ZnSb2 (space group Pna21), temperature: 600, bands: hse06, carriers: electrons, doping: 19 by r2SCAN's bands fitted to HSE06's (with spin-orbit coupling) -> band gap of the bands used, in HSE06 with spin-orbit coupling 1.17 eV
monoclinic Ag₂HgGeS₄ (space group Pc) by r2SCAN's bands fitted to HSE06's (with spin-orbit coupling) -> band gap of the bands used, in HSE06 with spin-orbit coupling 1.54 eV
Zn2TeS (space group Cm) by r2SCAN's bands fitted to HSE06's (with spin-orbit coupling) -> band gap of the bands used, in HSE06 with spin-orbit coupling 2.06 eV
tetragonal AgMgAuSiTe₄ (space group I4̄), temperature: 600, bands: hse06, carriers: electrons, doping: 19 by r2SCAN's bands fitted to HSE06's (with spin-orbit coupling) -> band gap of the bands used, in HSE06 with spin-orbit coupling 1.24 eV